{"compound": "Ba2Cu2NpSe5", "space_group": "C2/m, #12", "method": "r2SCAN+rVV10", "volume of the conventional unit cell (20 atoms) [Å³]": 514.4}
{"compound": "face-centered cubic titanium", "method": "r2SCAN meta-GGA", "volume of the conventional unit cell [Å³]": 69.49, "number of atoms in the cell": 4}
{"compound": "GeTa2Se2", "space_group": "R3m, #160", "method": "r2SCAN+rVV10", "volume of the conventional unit cell (hexagonal axes, 15 atoms) [Å³]": 295.4, "volume per atom [Å³]": 19.69}
{"compound": "kotulskite (palladium monotelluride)", "space_group": "P6_3/mmc, #194", "method": "MACE-MPA-0 (machine-learned potential)", "volume of the conventional unit cell [Å³]": 89.61, "number of formula units Z": 2}
{"compound": "TaPd", "space_group": "P4/nmm", "method": "HISS", "volume of the conventional unit cell (4 atoms) [Å³]": 64.98}
{"compound": "RuNi", "space_group": "R-3m, #166", "method": "MACE-MPA-0 (machine-learned potential)", "volume of the conventional unit cell (hexagonal axes) [Å³]": 75.55, "number of atoms in the cell": 6}
{"compound": "YScGa2O6", "space_group": "P-3", "method": "DFT (PBEsol)", "volume of the conventional unit cell [Å³]": 345.1, "number of formula units Z": 3}
{"compound": "NaLiS2", "space_group": "I-4m2, #119", "method": "DFT (PBEsol)", "volume of the conventional unit cell [Å³]": 200.4, "number of formula units Z": 2}
{"compound": "Al2Si2O7", "space_group": "C2/m, #12", "method": "r2SCAN meta-GGA", "volume of the conventional unit cell [Å³]": 215.1, "number of formula units Z": 2}
{"compound": "half-Heusler LuNiSb", "method": "PET-OMat-S (machine-learned potential)", "volume of the conventional unit cell [Å³]": 244.8, "number of atoms in the cell": 12}
{"compound": "K6InP3", "space_group": "P1, #1", "method": "r2SCAN+rVV10", "volume of the conventional unit cell (Z = 2) [Å³]": 638.4, "volume per atom [Å³]": 31.92}
{"compound": "K2CuBiI6", "space_group": "Fm-3m, #225", "method": "MACE-MPA-0+D3(BJ) (machine-learned potential)", "volume of the conventional unit cell [Å³]": 1598, "number of formula units Z": 4, "volume per atom [Å³]": 39.95}
{"compound": "BaMnIn2I6", "space_group": "R3, #146", "method": "r2SCAN+U+rVV10", "volume of the conventional unit cell (hexagonal axes) [Å³]": 1295, "number of atoms in the cell": 30}
{"compound": "spinel Sn3N4", "space_group": "Fd-3m", "method": "DFT (PBEsol)", "volume of the conventional unit cell (56 atoms) [Å³]": 739.2}
{"compound": "Cs2AgI2Cl4", "space_group": "I4/mmm, #139", "method": "r2SCAN+rVV10", "volume of the conventional unit cell (Z = 2) [Å³]": 600.1, "volume per atom [Å³]": 33.34}
{"compound": "CsNaTlPO4", "space_group": "I-4, #82", "method": "HSE06 hybrid DFT", "volume of the conventional unit cell [Å³]": 287.1, "number of formula units Z": 2}
{"compound": "LuNbO4 (lutetium niobate)", "space_group": "P2_1, #4", "method": "DFT (PBE)", "volume of the conventional unit cell [Å³]": 143.8, "number of formula units Z": 2}
{"compound": "NiRh5Pt4", "space_group": "P4/mmm, #123", "method": "r2SCAN meta-GGA", "volume of the conventional unit cell (Z = 1) [Å³]": 141.1}
{"compound": "Cu2MoRu", "space_group": "P4/mmm, #123", "method": "DFT (PBEsol)", "volume of the conventional unit cell (4 atoms) [Å³]": 51.68}
{"compound": "CsCl-type potassium chloride", "method": "DFT (PBE)", "volume of the conventional unit cell [Å³]": 56.41, "number of atoms in the cell": 2}
{"compound": "ordered GaSb0.75As0.25", "space_group": "P-43m, #215", "method": "DFT (PBE)", "volume of the conventional unit cell (8 atoms) [Å³]": 227.3, "volume per atom [Å³]": 28.42}
{"compound": "CaMgSbH", "space_group": "P4/nmm", "method": "r2SCAN meta-GGA", "volume of the conventional unit cell (Z = 2) [Å³]": 168.6, "volume per atom [Å³]": 21.07}
{"compound": "HfZrTa4Al2C8", "space_group": "P1, #1", "method": "r2SCAN meta-GGA", "volume of the conventional unit cell [Å³]": 179.2, "number of atoms in the cell": 16, "volume per atom [Å³]": 11.20}
{"compound": "NiAg", "space_group": "P-6m2, #187", "method": "DFT (PBE)", "volume of the conventional unit cell [Å³]": 28.75, "number of formula units Z": 1}
{"compound": "V6O13 (hexavanadium tridecaoxide)", "space_group": "C2/m, #12", "method": "RPBE", "remark": "it relaxed far from the starting structure", "volume of the conventional unit cell [Å³]": 539.6, "number of formula units Z": 2}
{"compound": "ordered CaTe0.25Se0.75", "space_group": "R-3m, #166", "method": "PET-MAD-S 1.6+D3(BJ) (machine-learned potential)", "volume of the conventional unit cell (hexagonal axes, 24 atoms) [Å³]": 651.4}
{"compound": "SrNi2AsN", "space_group": "Cmcm", "method": "r2SCAN meta-GGA", "volume of the conventional unit cell (20 atoms) [Å³]": 295.8}
{"compound": "In3Se2S", "space_group": "Cm, #8", "method": "PBE+D3(BJ)", "volume of the conventional unit cell [Å³]": 679.4, "number of atoms in the cell": 24}
{"compound": "Fe3Ni4Ga", "space_group": "P4/mmm, #123", "method": "DFT (PBEsol)", "volume of the conventional unit cell (8 atoms) [Å³]": 88.20, "volume per atom [Å³]": 11.03}
{"compound": "CoNiGa2", "space_group": "P4/mmm, #123", "method": "DFT-LDA", "volume of the conventional unit cell [Å³]": 45.63, "number of formula units Z": 1}
{"compound": "Rh2Zn2B", "space_group": "P4/mbm, #127", "method": "r2SCAN meta-GGA", "volume of the conventional unit cell [Å³]": 129.6, "number of atoms in the cell": 10}
{"compound": "tellurium-I", "method": "DFT-LDA", "volume of the conventional unit cell [Å³]": 93.03, "number of atoms in the cell": 3, "volume per atom [Å³]": 31.01}